DFT results

Task: estimate the r²SCAN result for Al1 Be9 Fe6 Nb3 Sc5 in #160.
Answer: unit-cell volume (hexagonal axes) 958.3 Å³ and number of formula units Z 3

Task: estimate the r²SCAN result for FeIr4Ga3 in P4/mmm.
Answer: unit-cell volume (8 atoms) 110.0 Å³

Q: What does GGA-PBE give for Ge1 Hf2 O8 Zr1 in #111?
A: The unit-cell volume is 130.6 Å³ and the number of atoms in the cell is 12.

Q: What does PET-MAD-S 1.6+D3(BJ) (machine-learned potential) give for MoSeTe in P-3m1?
A: The unit-cell volume (Z = 2) is 138.3 Å³ and the volume per atom is 23.05 Å³.

Task: estimate the r²SCAN+rVV10 result for As1 Sb1 Sn3 in #15.
Answer: unit-cell volume 1085 Å³ and number of atoms in the cell 40

Task: estimate the r²SCAN result for Ag1 Au2 Ba1 Si1 in #123.
Answer: unit-cell volume (5 atoms) 122.0 Å³

Task: estimate the r²SCAN+D3(BJ) result for Cd2 O1 Se1 in #115.
Answer: unit-cell volume 168.8 Å³, number of atoms in the cell 8 and volume per atom 21.10 Å³

Q: What does EAM (force field) give for beta-TiCu4?
A: The unit-cell volume (20 atoms) is 260.9 Å³.